Calculated properties

1. MgRhF6 (R-3): DFT-PBEsol conventional cell volume (hexagonal axes) 301.7 Å³, number of atoms in the cell 24
2. Ca5Zn3Ge4O16 (P-1): DFT-r2SCAN conventional cell volume 371.8 Å³, number of formula units Z 1